Simulation summary

crystal & symmetry & case & method & remark & result \\
\hline
La3Ge6N11 & P4bm & neutral germanium vacancy (V_Ge), Ge-rich growth conditions, 4c site at fractional coordinates (0.38, 0.88, 0.06) & r2SCAN & - & ΔM_tot 0.0 μB \\
ordered Sr0.5Ca0.5SnTe1.5S0.5 & Pm & - & PBEsol & doubtful & static dielectric constant ε0 28.0 \\
Ho3SnTe2 & C2/m & - & optB86b-vdW & - & E_f -1.18 eV atom⁻¹ \\
Tm2Fe2Si2C & C2/m & - & r2SCAN & - & worst-axis ρ0λ 65.3 ×10⁻¹⁶ Ω m² \\
K2CaCu2Cl6 & C2/m & - & r2SCAN+rVV10 & - & energy separation between the two highest valence bands 0.02 eV \\
Nb2Pd8Pt & C2/m & - & r2SCAN & - & reflectance at 450 nm 64 %; reflectance at 550 nm 61 %; reflectance at 633 nm 61 %; reflectance at 650 nm 61 % \\
Ba2Mg3Sb2O2 & I4/mmm & - & HSE06 & - & calculated bandgap 1.50 eV \\
Au2GeS3 & Cmc2_1 & - & r2SCAN+rVV10 & - & single-crystal elastic constant C11 20.9 GPa; single-crystal elastic constant C12 17.7 GPa; single-crystal elastic constant C13 18.4 GPa; single-crystal elastic constant C22 61.5 GPa; single-crystal elastic constant C23 33.3 GPa; single-crystal elastic constant C33 51.7 GPa \\
BaZnIrO5 & C2/c & - & r2SCAN & without LO-TO splitting & maximum zone-center phonon frequency (no LO-TO splitting) 797 cm^-1 \\
HfVMn & Imma & - & r2SCAN & - & total magnetic moment per atom 0.09 μ_B/atom \\
Ca3Ta2O8 & Cmce & - & r2SCAN & - & largest ωLO among the polar modes 871 cm^-1 \\
RuCrO4 (1 0 0) & Cmmm & film 12.6 angstroms in thickness & r2SCAN & doubtful & nearest-neighbor distance averaged over all atoms 1.886 Å; film thickness (nucleus to nucleus) 12.08 Å; separation of the closest pair of atoms 1.812 Å \\
CoSi64 & R-3m & - & r2SCAN & - & hull distance 44 meV per atom; E_coh per atom 4.64 eV atom⁻¹; crystal density 2.38 g cm⁻³ \\
Mn2FeSn & Cmcm & - & PET-OMat-S (machine-learned potential) & - & bulk modulus K 70 GPa \\
TlCd2SbO6 & R3 & - & r2SCAN & - & energy separation between the two highest valence bands 0.00 eV \\
Ru4RhAl5 & P4/mmm & - & r2SCAN & - & σ_abs/V for a small spherical nanoparticle in water at λ = 400–700 nm 24 μm²/μm³; σ_abs/V for a small spherical nanoparticle in water at λ = 700–1350 nm 6.0 μm²/μm³ \\